First-principles data

Crystal; Space group; System; Theory; Remark; Result
CsZn₂GaSe₄; I222; -; HSE06; without LO-TO splitting; top zone-centre optical mode 341 1/cm
SrMg₂N₂ (0001) (P3̄m1)/WSe₂ (0001) (P6₃/mmc); -; -; r2SCAN+rVV10; -; "ideal work of separation 0.46 J/m^2; smallest cross-interface atomic separation 2.89 Å; interfacial dipole shift -0.46 eV"
Cu₂InScSe₃S; P1; -; PBEsol; -; mean atomic volume 22.9 Å³/atom
monoclinic ZrO₂; P2₁/c; N_O–N_O center; HSE06; N_O–N_O(+6) may not be converged; total magnetic moment in charge state +6 0 μ_B
CaIn; I4/mmm; -; r2SCAN; -; "rms vibrational amplitude of calcium along a single axis at T = 0 K 0.056 Å; rms vibrational amplitude of indium along a single axis at T = 0 K 0.045 Å"
IrBrF₂; C2/m; -; r2SCAN+rVV10; -; "average atomic basin volume of iridium from Bader analysis 15.3 Å^3; average atomic basin volume of bromine from Bader analysis 27.2 Å^3; average atomic basin volume of fluorine from Bader analysis 13.4 Å^3"
Mg₂Cu₂In; C2/m; -; r2SCAN; -; "nearest-neighbour spacing d(Cu–Cu) 2.39 Å; Cu–In nearest-neighbor distance 2.60 Å; Mg–Cu nearest-neighbor distance 2.76 Å"
ZnMgSe₂; P1; -; r2SCAN0; doubtful: it includes the strain energy of another functional's geometry; energy relative to the ordered Pmc21 structure 2.527 meV atom⁻¹
PbFCl-type NdOCl; -; at a temperature of 300 K; r2SCAN; -; "median mean free path of heat carriers 11 nm; median v_g of heat-carrying phonons 2.5 km s⁻¹; median lifetime of the phonons responsible for heat conduction 5.1 ps"
BaAuSF; Cmme; -; r2SCAN; -; "density of states effective mass for electrons 0.81 m₀; effective density of states in the conduction band at room temperature 1.8e+19 cm^-3; energy offset of the second conduction band from the first 0.45 eV; valence-band hole effective mass 0.44 m₀; density of states effective mass of holes 1.0 m₀; N_V (300 K) 2.6e+19 cm^-3"
Ta3Al2; P4132; -; r2SCAN; -; "nearest-neighbour spacing d(Al–Al) 2.59 Å; Ta–Al nearest-neighbor distance 2.83 Å"
MnCu14Ge; P4/mmm; -; PBEsol; -; enthalpy of formation 0.03 eV/atom
Ca₃La₃AlGa₂Si₃; C2; -; rVV10; doubtful: it includes the strain energy of another functional's geometry; enthalpy of formation -0.55 eV/atom
MgRh₅; P6̄2m; -; HSE06; -; wavenumber of the lowest-lying optical phonon at the Brillouin zone centre (negative if imaginary) 118.0 1/cm
LiBaBS₃; P2₁/c; -; r2SCAN; -; "rms vibrational amplitude of lithium along a single axis at T = 0 K 0.101 Å; rms vibrational amplitude of barium along a single axis at T = 0 K 0.043 Å; rms vibrational amplitude of boron along a single axis at T = 0 K 0.062 Å; rms vibrational amplitude of sulfur along a single axis at T = 0 K 0.059 Å"
TiW₃; Immm; -; r2SCAN; -; enthalpy of formation -0.06 eV/atom